We ran PET-OMat-S (machine-learned potential) on manganese dioxide in Pnnm, No. 58 and found that its volume of the conventional unit cell is 58.51 Å³ and its number of formula units Z is 2.